Calculations on orthorhombic CdHg2S3 (Cmc2_1, no. 36) with r2SCAN+rVV10 yield an energy of formation of -0.39 eV per atom.

Calculations on monoclinic Pd2CoK2O6 (C2/m, no. 12) with r2SCAN+U yield a site moments (Co) of 2.61 μB.

Calculations on Se on S's site in NbS3 (P21/c) (site 4e at 0.38 0.16 0.59, in the growth that favours it most) with r2SCAN+rVV10 with HSE06 band edges yield a formation energy with Fermi level in mid gap of 0.19 eV.

Calculations on In4BAs5 (Imm2) with DFT-PBEsol yield an energy of formation of -0.03 eV per atom.

With PBEsol + SOC, we obtain for IrSb (P63/mmc) a resistivity at 300 K (a) of 26 μΩ cm and a resistivity at 300 K (c) of 35 μΩ cm.

Calculations on a vacant magnesium site in orthorhombic Cd2MgS3 (Imm2, no. 44) (under the most favorable growth conditions for the defect) with r2SCAN with HSE06 band edges (remark: further charges may be stable) yield a formation energy with Fermi level in mid gap of 2.18 eV.

Calculations on Al0.4375Ga0.5625As0.5P0.5/In0.9375Ga0.0625P on Al0.6875Ga0.3125As(001) with HSE06 + SOC yield an electron barrier from the first layer into the second of -0.333 eV, a hole barrier from the first layer into the second of -0.060 eV, a calculated first layer's gap of 1.844 eV and a calculated second layer's gap of 1.451 eV.

Calculations on tetragonal PdLa2O5 (I4/m, no. 87) with DFT-r2SCAN yield a states at the Fermi level of 0.34 per eV per atom.

Calculations on an YAg/Si(110) stack with DFT-r2SCAN yield an interface energy of -1.09 J/m².

Calculations on tetragonal SnZn4Rh5 (P4/mmm, no. 123) with DFT-r2SCAN yield a field gradient Vzz (Sn) of -3.11 ×10²¹ V/m² and a field gradient's asymmetry (Sn) of 0.00.

With r2SCAN+rVV10 shifted to the HSE06 gap, we obtain for C12H36Cl2P4W (I-42m) a refractive index at long wavelengths of 1.77, an electronic permittivity of 3.13, a refractive index at 589 nm of 1.81, a birefringence at long wavelengths of 0.033, a birefringence at 589 nm of 0.048 and an onset of direct absorption at 1 per μm of 2.46 eV.

Calculations on orthorhombic TaLaO4 (Pbca, no. 61) with DFT-HSE06 yield a calculated band gap of 4.20 eV.